CeKMnO₆W (R3m) was studied in r2SCAN+U shifted to the HSE06 gap, where its photon energy at which the direct absorption coefficient reaches 1 μm⁻¹ equals 3.01 eV, its calculated energy difference ΔE (absorption onset minus band gap) equals 0.05 eV, its photon energy at which the direct absorption coefficient reaches 10 μm⁻¹ equals 3.46 eV, its direct contribution to the absorption coefficient at 589 nm equals 0.00 per μm and its limiting efficiency of a 0.5-micrometre-thick solar cell based on the direct absorption spectrum equals 4.5 %.